Pd3Pt2Sb2 (C2/m); r²SCAN; nearest-neighbour Pd–Sb distance: 2.64 Å; nearest-neighbour Pt–Sb distance: 2.69 Å; nearest-neighbour Pd–Pt distance: 2.76 Å
HfLiRbS3 (Cmcm, orthorhombic), Hf-site Nb (NbHf), growth conditions giving the lowest defect formation energy; r²SCAN with HSE06 band edges; formation energy in the +1 charge state with the Fermi level at the valence band maximum: -0.18 eV; formation energy in the 0 charge state with the Fermi level at the valence band maximum: 1.25 eV; formation energy in the -1 charge state with the Fermi level at the valence band maximum: 3.10 eV; formation energy in the -2 charge state with the Fermi level at the valence band maximum: 5.57 eV; formation energy in the -3 charge state with the Fermi level at the valence band maximum: 9.03 eV
In2NiCo (P3m1, trigonal), in the AgNiIn2 lattice; rSCAN; DOS near E_F (about ±0.2 eV): 0.605 states/eV per atom; spin polarization P close to the Fermi level: -47.97 %; maximum atom-resolved spin moment: 2.057 Bohr magnetons
CaPtIn4 (Cmcm); r²SCAN; shear modulus μ: 30 GPa; modulus of elasticity in tension: 77 GPa
NiMn3Nb2 (P6_3/mmc, hexagonal); r²SCAN; Mn–Mn nearest-neighbor distance: 2.43 Å; nearest-neighbour Mn–Ni distance: 2.47 Å; nearest-neighbour Nb–Mn distance: 2.87 Å
PaYSr2As4 (P2/m, monoclinic); r²SCAN+rVV10; energy above the convex hull: 8 meV per atom; energy of cohesion: 4.94 eV per atom; ρ_calc: 6.00 g/cm³; formation energy with SOC: -1.531 eV per atom
I4/mmm TiAl3(001) on P-1 Mg2V2O7(001); r²SCAN+rVV10 (remark: this method failed a lab check: work of separation); work per unit area to separate the interface into two free surfaces: 1.77 J/m^2
V5S8 (C2/m, monoclinic), vanadium-site Cu (Cu(V)) (site 1 of 3), sublattice concentration 1/10; r²SCAN; DOS near E_F (about ±0.4 eV): 0.397 states/eV per atom; spin polarization P close to the Fermi level: 84.11 %; net spin magnetization integrated over the cell: 14 Bohr magnetons; maximum atom-resolved spin moment: 1.905 Bohr magnetons